{"formula": "Cu2S", "sg": "Pn-3m, no. 224", "xc": "WC", "conventional cell volume [Å³]": 117.4, "number of atoms in the cell": 6}
{"formula": "LiAg2Sb", "sg": "Fm-3m, no. 225", "xc": "MACE-MPA-0 (machine-learned potential)", "volume of the unit cell [Å³]": 305.9, "number of atoms in the cell": 16}
{"formula": "MgPdS", "sg": "F-43m", "xc": "r²SCAN", "volume of the conventional unit cell (12 atoms) [Å³]": 214.7}
{"formula": "BiBO3", "sg": "Cc, no. 9", "xc": "r²SCAN+rVV10", "unit cell volume (Z = 4) [Å³]": 252.8}